Calculated properties

At the r²SCAN level, MgZrPd2Al2 (space group P-3m1) shows a Zr 4d orbital occupancy per atom of 3.1, a band center ε_4d − E_F of occupied Zr states of -2.09 eV, a Pd 4d orbital occupancy per atom of 9.3, a band center ε_4d − E_F of occupied Pd states of -3.72 eV, an Al 3p orbital occupancy per atom of 2.5 and a band center ε_3p − E_F of occupied Al states of -2.85 eV. At the r²SCAN level, tetragonal Ga3Ir4Y2Ge (space group P-4m2, #115) shows a Ga 4p orbital occupancy per atom of 2.2, a band center ε_4p − E_F of occupied Ga states of -3.60 eV, a Ge 4s orbital occupancy per atom of 1.3, a band center ε_4s − E_F of occupied Ge states of -9.51 eV, a Ge 4p orbital occupancy per atom of 2.7 and a band center ε_4p − E_F of occupied Ge states of -4.22 eV. At the r²SCAN level, CuZnF5 (space group P21/c) shows a Cu 3d orbital occupancy per atom of 8.7, a VBM-referenced center of mass of the occupied Cu 3d partial DOS of -3.44 eV, a Zn 3d orbital occupancy per atom of 9.9, a VBM-referenced center of mass of the occupied Zn 3d partial DOS of -3.12 eV, a F 2p orbital occupancy per atom of 5.7 and a VBM-referenced center of mass of the occupied F 2p partial DOS of -2.44 eV. According to r²SCAN, hexagonal AlGaCa (space group P-6m2, #187) has a Ga 4s orbital occupancy per atom of 1.2, a band center ε_4s − E_F of occupied Ga states of -6.85 eV, a Ga 4p orbital occupancy per atom of 2.8, a band center ε_4p − E_F of occupied Ga states of -2.41 eV, an Al 3p orbital occupancy per atom of 2.5 and a band center ε_3p − E_F of occupied Al states of -2.62 eV.